Simulation summary

| Compound | Symmetry | Case | Method | S (600 K, doping 1e+18 cm⁻³) [uV/K] | S (600 K, doping 1e+19 cm⁻³) [uV/K] | S (600 K, doping 1e+20 cm⁻³) [uV/K] | S (600 K, doping 1e+21 cm⁻³) [uV/K] |
|---|---|---|---|---|---|---|---|
| tetragonal Pt5InAs | P4/mmm, #123 | holes | HSE06 + SOC | -4 | -3 | -3 | 5 |